| compound | space group | case | method | remark | result |
|---|---|---|---|---|---|
| W₃La₂O₁₂ | C2/c | - | DFT (r2SCAN) | - | total (electronic + ionic) dielectric constant 11.0 |
| ε-CoSi | - | (001) biaxial strain, ε = +0.5% | PBEsol0 | - | calculated lowest direct band-gap energy E_dir 0.799 eV |
| TlCuThSe3 | Cmcm | - | DFT (r2SCAN) | - | mass per unit volume 7.33 g/cm3; decomposition energy (negative if stable) -36 meV/atom; energy of cohesion 4.49 eV per atom |
| MnCrSe₂ | P-3m1 | 2.5 GPa | DFT (LDA) | not the ground state; doubtful: it relaxed to a cell whose proportions differ from the given one's by over 8% | magnetization M 0.60 Bohr magnetons per atom |